Computed values

Formula  Space group  System  Method  Remark  Result
La2Ta3Si4  P21/c  -  r²SCAN  -  n(La 5d) per atom summed over filled states 2.5; lanthanum 5d band centre (filled states only, Fermi level at zero) -2.60 eV; n(La 4f) per atom summed over filled states 0.2; lanthanum 4f band centre (filled states only, Fermi level at zero) -1.83 eV; n(Ta 5d) per atom summed over filled states 4.1; tantalum 5d band centre (filled states only, Fermi level at zero) -2.13 eV
Li7NbN4  P42/nmc  -  r²SCAN shifted to the HSE06 gap  -  photon energy at which the direct absorption coefficient reaches 1 μm⁻¹ 4.46 eV; calculated E_onset − E_g 0.49 eV; photon energy at which the direct absorption coefficient reaches 10 μm⁻¹ 4.77 eV; direct contribution to the absorption coefficient at 589 nm 0.00 per μm; limiting efficiency of a 0.5-micrometre-thick solar cell based on the direct absorption spectrum 0.0 %
C12H13NO3RuSi  P-1  ruthenium-99 Mössbauer spectra  r²SCAN+rVV10  -  Ru isomer shift relative to Ru metal -0.11 mm/s; quadrupole coupling eQV_zz at the Ru site 1.36 mm/s; principal component of the electric field gradient at the ruthenium site 17.6 ×10²¹ V/m²; Ru quadrupolar asymmetry parameter η_Q 0.43
melt-quenched amorphous Ga8Sb48Te44  -  -  r²SCAN+rVV10  a learned potential made the glass  c_v (harmonic, 100 K) 0.171 J/(g K); c_v (harmonic, 150 K) 0.189 J/(g K); c_v (harmonic, 200 K) 0.197 J/(g K); c_v (harmonic, 250 K) 0.200 J/(g K); c_v (harmonic, 300 K) 0.202 J/(g K); c_v (harmonic, 400 K) 0.205 J/(g K)
CoNi3Al8  Pm-3m  -  EAM (force field)  -  G_H 33.76 GPa; isotropic Young's modulus in the Voigt–Reuss–Hill (VRH) scheme 91.59 GPa; maximum phonon frequency at Γ (simulation cell) 357.4 cm-1; ΔE_mix vs. Fm-3m CoAl2 and Fm-3m NiAl2 2.463 meV/atom; VRH Poisson's ratio 0.356; aggregate compressional wave velocity V_P 6.013 km s⁻¹
Mg2Cu3Si  R-3m  -  PET-OMat-S (machine-learned potential)  without LO-TO splitting  maximum zone-center phonon frequency (no LO-TO splitting) 374 cm-1
BiTaO4  Cmc21  -  r²SCAN  -  formation energy -2.41 eV atom⁻¹
ZnBeTe2  Pmc21  -  r²SCAN+rVV10  -  specific heat capacity at constant volume c_V (T = 298 K) 0.272 J/(g K)
Sb4(P2Se6)3  P21/c  point defect F(Se), site 4e at 0.16 0.65 0.11  HSE  -  (+/-) CTL above the VBM 1.35 eV; (+/-) CTL below the CBM 0.71 eV
La3Pt2In3  P-62m  point defect Gd(La), 1 in 9  HSE  -  substitution energy 0.11 eV
KLi2Bi  Pmmn  -  r²SCAN+rVV10  -  electron effective mass m* 0.18 m₀
Hf4TiZn3  P4/mmm  -  r²SCAN  -  Hf-5d N(E_F) per eV per Hf atom 0.80; Ti-3d N(E_F) per eV per Ti atom 1.03; Zn-3d N(E_F) per eV per Zn atom 0.013
Ti4O3N  Pm-3m  -  r²SCAN  -  maximum magnetic moment on an individual atom 0.71 Bohr magnetons; magnetisation μ_0M 0.04 T; absolute spin polarisation at the Fermi level 1 %
Ba4Al3Ge5  P-6m2  (0001) surface, ending in AlGe over Ba, AlGe and Ba  r²SCAN  -  work function Φ 4.56 eV
HgSnSTe  I-4m2  -  r²SCAN  -  589 nm reflectivity 54.00 %; real part of the complex refractive index at 589 nm 3.729; real part of the complex refractive index at 193 nm 1.278; extinction coefficient k at 193 nm 1.554
cesium hexabromoselenate  Fm-3m  -  r²SCAN  -  lowest optical-branch frequency at the BZ center (negative for an imaginary mode) 39.23 cm-1; isotropic average of the lattice thermal conductivity tensor at 300 K 0.480 W/m·K; orientation-averaged phonon thermal conductivity at 300 K for isotopically pure material 0.526 W/m·K
RbBi(SeO4)2  P-3  -  r²SCAN  -  elastic modulus c15 -2.0 GPa
Dy2(CO3)3  I213  -  r²SCAN  -  formation energy -2.45 eV atom⁻¹
YTi2Ir2 (001) surface  I4/mmm  -  r²SCAN  -  work function Φ 3.36 eV
LaAuGa2Al4  P4/mmm  -  GGA-PBEsol  -  cell length a 4.350 Å; c-axis lattice parameter 8.071 Å; D_calc 6.340 g/cm3; average nearest-neighbour interatomic distance 2.637 Å
Ta5W4Pt  P4/mmm  -  MACE-MPA-0 (machine-learned potential)  -  lowest optical-branch frequency at the BZ center (negative for an imaginary mode) 44.15 cm-1
ScMgGaAl  Pmmm  -  r²SCAN  -  NN Mg–Al separation 2.94 Å; NN Sc–Ga separation 2.94 Å
C6H3I2NSe3  P-1  +1.5% uniaxial strain along [010]  r²SCAN+D3(BJ)  -  longest I–X distance (X = first-shell neighbor) 2.106 Å; average strain perpendicular to the loading direction -0.316 %
Mg2Pt3O8  R-3m  -  r²SCAN  -  pressure derivative of the band gap 2.5 meV/GPa; calculated hydrostatic deformation potential of the gap (dE_g/dlnV) -0.36 eV; calculated derivative of the smallest direct gap with respect to ln V -0.09 eV; bulk modulus 145 GPa